First-principles data

compound; space group; theory; remark; result
tetragonal Mn₂OSe; I-42d, #122; DFT-PBEsol; not the ground state; "unit cell volume 282.3 Å³; number of formula units Z 4; volume per atom 17.65 Å³"
Hf3TaPd2; P4mm; PET-OMat-S (machine-learned potential); -; unit cell volume (6 atoms) 114.5 Å³
VWIn; P3m1; MS-PBEl; -; unit cell volume (3 atoms) 49.15 Å³
trigonal Mg₆SeTe₅; P-3m1, #164; PET-MAD-S 1.6 (machine-learned potential); -; "unit cell volume 303.8 Å³; number of formula units Z 1"